Calculated properties

CsMnNiF5 in C2/c / PBE+U / unit cell volume 518.7 Å³ / number of formula units Z 4 / volume per atom 16.21 Å³
cadmium telluride (CdTe) / SCAN / unit cell volume 278.6 Å³ / number of atoms in the cell 8 / volume per atom 34.82 Å³
CsLiLa2O4 in Cmcm / DFT (r2SCAN) / unit cell volume (32 atoms) 569.0 Å³
rock-salt lutetium monotelluride / r²SCAN+rVV10 / unit cell volume (Z = 4) 215.0 Å³ / volume per atom 26.87 Å³
Ca3BiCoO6 in R-3c / PBE+U / unit-cell volume (hexagonal axes, 66 atoms) 849.4 Å³
Pb3STeSe in Cmcm / optB86b-vdW / conventional cell volume (Z = 4) 721.0 Å³
NbInSn in Cmcm / r²SCAN+SOC / volume of the conventional unit cell 249.3 Å³ / number of atoms in the cell 12 / volume per atom 20.78 Å³
Li2AuSn2 in I41/amd / DFT (r2SCAN) / volume of the unit cell 415.2 Å³ / number of atoms in the cell 20
galena (lead(II) sulfide) in Fm-3m / r²SCAN+rVV10 / unit cell volume (8 atoms) 209.8 Å³
TaRuCu4 in F-43m / hybrid DFT (HSE06) / unit-cell volume 304.3 Å³ / number of atoms in the cell 24
potassium chloride (KCl) / r²SCAN+rVV10 / cell volume 242.4 Å³ / number of formula units Z 4
Ti4MnCo5 in P4/mmm / DFT (r2SCAN) / cell volume (Z = 1) 130.6 Å³
ZrCuSiP in P4/nmm / DFT (r2SCAN) / cell volume (Z = 2) 121.8 Å³
BaThV2O8 in P-3m1 / DFT (r2SCAN) / conventional cell volume 220.8 Å³ / number of formula units Z 1
inverse Heusler Mn2FeGa in F-43m / PET-OMat-S (machine-learned potential) / unit cell volume (Z = 4) 190.1 Å³ / volume per atom 11.88 Å³
HfTa2WSi2 in Fmm2 / DFT (PBEsol) / unit cell volume 381.8 Å³ / number of atoms in the cell 24 / volume per atom 15.91 Å³
TiNi3Pt in Cm / r²SCAN+rVV10 / unit-cell volume 122.3 Å³ / number of atoms in the cell 10
Cr23C6-type Mo2Co21B6 / DFT (r2SCAN) / cell volume V (Z = 4) 1128 Å³ / volume per atom 9.720 Å³
Ag2Te3 in Immm / DFT (LDA) / cell volume V 275.5 Å³ / number of atoms in the cell 10
tungsten(VI) oxide (WO3) in P-421m / DFT (PBEsol) / volume of the conventional unit cell (16 atoms) 219.9 Å³
SrCa2LaIr in P4/mmm / DFT (r2SCAN) / unit cell volume (5 atoms) 184.9 Å³
AlGa2P2Sb in Imm2 / DFT (PBEsol) / volume of the conventional unit cell (12 atoms) 274.0 Å³
cesium hexachloroprotactinate(IV) (Cs2PaCl6) in P-3m1 / r²SCAN+rVV10 / volume of the conventional unit cell (Z = 1) 288.7 Å³
LuCu3S4 in R3m / DFT (r2SCAN) / conventional cell volume (hexagonal axes) 432.7 Å³ / number of atoms in the cell 24 / volume per atom 18.03 Å³
Zr2Zn in I4/mmm / DFT (r2SCAN) / volume of the unit cell 122.4 Å³ / number of formula units Z 2
Ho6WO12 in R-3 / DFT (r2SCAN) / unit-cell volume (hexagonal axes, Z = 3) 753.0 Å³
RhPb2 in I4/mcm / DFT (PBEsol) / cell volume 259.5 Å³ / number of atoms in the cell 12 / volume per atom 21.63 Å³
CsGaCr2O8 in C2/m / DFT (r2SCAN) / volume of the conventional unit cell (Z = 2) 397.4 Å³
In2Ga3As2Sb3 in Imm2 / PET-MAD-S 1.6 (machine-learned potential) / unit cell volume 573.9 Å³ / number of formula units Z 2
MgTi2O4 in R3m / DFT (r2SCAN) / conventional cell volume (hexagonal axes, Z = 6) 457.4 Å³
Al5Sb3Te2 in P3m1 / r²SCAN+rVV10 / unit cell volume (10 atoms) 300.4 Å³
ZrTiZn2Cu2In2 in P-4m2 / AM05 / cell volume V 128.6 Å³ / number of atoms in the cell 8